With r²SCAN+rVV10, we obtain for AgIrF6 (space group R-3) an energy by which FM order is favored over the best competing order of 14 meV per magnetic atom.
Calculations on monoclinic MnFe<sub>2</sub>O<sub>4</sub> (space group #8) with r²SCAN+U yield a density of 4.95 g cm⁻³ and a decomposition energy ΔE<sub>d</sub> (compound minus competing phases) of 43 meV/atom. In experiments on MnFe2O4 (spinel, Fd-3m), the density is 5 g/cm³ (293 K).
Calculations on hexagonal Tm<sub>2</sub>WOs<sub>3</sub> (space group #194) (without spin polarization) with DFT-PBE yield a G-modulus of 47 GPa and an elastic modulus of 130 GPa.
With r²SCAN, of the electrons alone, at long wavelengths, we obtain for monoclinic ZnV<sub>2</sub>O<sub>6</sub> (space group #6) an optical refractive index of 2.058 and a n<sub>max</sub> − n<sub>min</sub> of 0.270.
Calculations on YAlI (space group P-3m1) with anisotropic Eliashberg theory in PBEsol yield an anisotropic Eliashberg T<sub>c</sub> of 0.0 K.
With r²SCAN+U, we obtain for rhombohedral NiBO<sub>3</sub> (space group #148) a density of 4.67 g cm⁻³.
Calculations on tetragonal B<sub>2</sub>AsSb (space group #115) (+3.6% equibiaxial strain in (001)) with PET-MAD-S 1.6 (machine-learned potential) yield an energy relative to the unstrained structure of 28.39 meV/atom and a ⟨σ<sub>∥</sub>⟩ (tension positive) of 7.599 GPa.
Calculations on trigonal AlBP<sub>2</sub> (space group #156) (biaxially strained by +1% in the (11-20) plane, cell otherwise fixed) with DFT-PBE yield a calculated smallest direct gap of 1.134 eV.